Calculated properties

Formula & Space group & Functional & Result \\
\hline
Rb2AgPS4 & P-1 & HSE06+D3 & unit cell volume (Z = 2) 410.9 Å³ \\
BaAu3Si & P4/nmm & DFT-PBEsol & unit cell volume (Z = 2) 223.2 Å³ \\
ZrTi$_{2}$S$_{3}$Se$_{3}$ & P3m1 & optB88-vdW & unit cell volume 199.7 Å³; number of formula units Z 1 \\
CdBrCl & P-3m1 & HSEsol & unit cell volume 169.1 Å³; number of atoms in the cell 6 \\
Mg2CdZn2Te5 & Imm2 & DFT-r2SCAN & unit cell volume 638.2 Å³; number of formula units Z 2; volume per atom 31.91 Å³ \\
FeCo$_{3}$ & P4/mmm & DFT-r2SCAN & unit cell volume (Z = 1) 44.36 Å³ \\
Ga$_{4}$B$_{4}$As$_{6}$BiSb & Pm & DFT-PBEsol & unit cell volume 311.4 Å³; number of atoms in the cell 16 \\
YIn$_{2}$GaN$_{4}$ & Pmm2 & DFT-r2SCAN & unit cell volume 120.1 Å³; number of atoms in the cell 8 \\
CoTi$_{2}$ & P-3m1 & PET-OMat-S (machine-learned potential) & unit cell volume 44.11 Å³; number of atoms in the cell 3 \\
Y$_{2}$GeSiO$_{7}$ & Cm & DFT-PBE & unit cell volume (22 atoms) 305.8 Å³; volume per atom 13.90 Å³ \\
Cs$_{2}$TeI$_{2}$Br$_{4}$ & I4/mmm & r2SCAN+rVV10 & unit cell volume (18 atoms) 697.5 Å³ \\
B$_{4}$AlP$_{3}$As$_{2}$ & R3m & DFT-PBEsol & unit cell volume (hexagonal axes) 418.2 Å³; number of atoms in the cell 30 \\
Cu$_{3}$TiTa$_{3}$O$_{11}$ & C2 & r2SCAN+U & unit cell volume 831.6 Å³; number of formula units Z 4 \\
Mo$_{5}$Ge$_{3}$ & I4/mcm & DFT-r2SCAN & unit cell volume 480.6 Å³; number of atoms in the cell 32 \\
Sc$_{2}$CSe & P6$_{3}$/mmc & DFT-r2SCAN & unit cell volume (8 atoms) 131.0 Å³ \\
Pd$_{5}$AuSn$_{2}$ & P4/mmm & DFT-r2SCAN & unit cell volume 131.0 Å³; number of atoms in the cell 8 \\
Y5Co2Sn & I4/mcm & DFT-r2SCAN & unit cell volume (Z = 4) 809.9 Å³; volume per atom 25.31 Å³ \\
LiTi$_{5}$Ga$_{3}$ & P6$_{3}$/mcm & DFT-r2SCAN & unit cell volume 284.8 Å³; number of atoms in the cell 18; volume per atom 15.82 Å³ \\
W$_{2}$(PO$_{4}$)$_{3}$ & R-3 & r2SCAN+U & unit cell volume (hexagonal axes, Z = 6) 1417 Å³ \\
Al$_{6}$BAs$_{7}$ & R3m & revPBE0 & unit cell volume (hexagonal axes) 919.2 Å³; number of formula units Z 3; volume per atom 21.89 Å³ \\
inverse spinel Cd$_{2}$SnO$_{4}$ & Imma & PET-OMat-S (machine-learned potential) & unit cell volume (Z = 4) 410.8 Å³ \\
Nb$_{8}$V$_{2}$Ge$_{7}$ & P-31m & DFT-PBE & unit cell volume (Z = 1) 279.0 Å³; volume per atom 16.41 Å³ \\
NiAlGe & F-43m & DFT-r2SCAN & unit cell volume 174.7 Å³; number of formula units Z 4 \\
Na2HgS2 & I4/mmm & DFT-PBEsol & unit cell volume (10 atoms) 255.8 Å³ \\